{"compound": "La2Pd4Sn3Sb", "space_group": "P-4m2", "method": "DFT-r2SCAN", "reflectance (450 nm) [%]": 34, "reflectance (550 nm) [%]": 52, "reflectance (633 nm) [%]": 55, "reflectance (650 nm) [%]": 55}
{"compound": "Zr6CBi", "space_group": "R-3, no. 148", "method": "DFT-r2SCAN", "reflectance (450 nm) [%]": 51, "reflectance (550 nm) [%]": 52, "reflectance (633 nm) [%]": 51, "reflectance (650 nm) [%]": 52}
{"compound": "SrPd5Sn2", "space_group": "Immm, no. 71", "method": "DFT-r2SCAN", "reflectance (450 nm) [%]": 55, "reflectance (550 nm) [%]": 60, "reflectance (633 nm) [%]": 62, "reflectance (650 nm) [%]": 61}
{"compound": "Y4MgRu3", "space_group": "P4/mmm, no. 123", "method": "DFT-r2SCAN", "reflectance (450 nm) [%]": 42, "reflectance (550 nm) [%]": 48, "reflectance (633 nm) [%]": 54, "reflectance (650 nm) [%]": 54}
{"compound": "CaY3Pd12", "space_group": "P4/mmm, no. 123", "method": "DFT-r2SCAN", "reflectance (450 nm) [%]": 56, "reflectance (550 nm) [%]": 48, "reflectance (633 nm) [%]": 41, "reflectance (650 nm) [%]": 41}
{"compound": "Ca2Rh5AlB2", "space_group": "P4/mbm, no. 127", "method": "DFT-r2SCAN", "reflectance (450 nm) [%]": 42, "reflectance (550 nm) [%]": 47, "reflectance (633 nm) [%]": 46, "reflectance (650 nm) [%]": 46}
{"compound": "Ag3Al5", "space_group": "C2/m, no. 12", "method": "DFT-r2SCAN", "reflectance (450 nm) [%]": 76, "reflectance (550 nm) [%]": 75, "reflectance (633 nm) [%]": 78, "reflectance (650 nm) [%]": 79}
{"compound": "Ta2Nb2C3", "space_group": "C2/m", "method": "DFT-r2SCAN", "reflectance (450 nm) [%]": 52, "reflectance (550 nm) [%]": 50, "reflectance (633 nm) [%]": 54, "reflectance (650 nm) [%]": 55}
{"compound": "Nb5W4Rh", "space_group": "P4/mmm, no. 123", "method": "DFT-r2SCAN", "reflectance (450 nm) [%]": 55, "reflectance (550 nm) [%]": 58, "reflectance (633 nm) [%]": 65, "reflectance (650 nm) [%]": 66}
{"compound": "Hf5Ru6Ga", "space_group": "Immm, no. 71", "method": "DFT-r2SCAN", "reflectance (450 nm) [%]": 46, "reflectance (550 nm) [%]": 49, "reflectance (633 nm) [%]": 50, "reflectance (650 nm) [%]": 50}
{"compound": "Rh5In6", "space_group": "Immm, no. 71", "method": "DFT-r2SCAN", "reflectance (450 nm) [%]": 42, "reflectance (550 nm) [%]": 48, "reflectance (633 nm) [%]": 51, "reflectance (650 nm) [%]": 52}
{"compound": "NiRu2B2", "space_group": "P4/mbm, no. 127", "method": "DFT-r2SCAN", "reflectance (450 nm) [%]": 62, "reflectance (550 nm) [%]": 66, "reflectance (633 nm) [%]": 67, "reflectance (650 nm) [%]": 67}
{"compound": "Ca2HfTiAs4", "space_group": "P2/m, no. 10", "method": "DFT-r2SCAN", "reflectance (450 nm) [%]": 35, "reflectance (550 nm) [%]": 34, "reflectance (633 nm) [%]": 40, "reflectance (650 nm) [%]": 43}
{"compound": "TbAl2Ge2", "space_group": "P-3m1", "method": "DFT-r2SCAN", "reflectance (450 nm) [%]": 46, "reflectance (550 nm) [%]": 44, "reflectance (633 nm) [%]": 43, "reflectance (650 nm) [%]": 44}
{"compound": "KCuCoSe3", "space_group": "P2_1/m, no. 11", "method": "DFT-r2SCAN", "reflectance (450 nm) [%]": 37, "reflectance (550 nm) [%]": 39, "reflectance (633 nm) [%]": 37, "reflectance (650 nm) [%]": 36}
{"compound": "Ca2NiAl3", "space_group": "P6_3/mmc, no. 194", "method": "DFT-r2SCAN", "reflectance (450 nm) [%]": 59, "reflectance (550 nm) [%]": 53, "reflectance (633 nm) [%]": 55, "reflectance (650 nm) [%]": 55}